DFT (r2SCAN) run on Ac3Sb2N (Pnma) finished: unit cell volume = 820.8 Å³, number of atoms in the cell = 24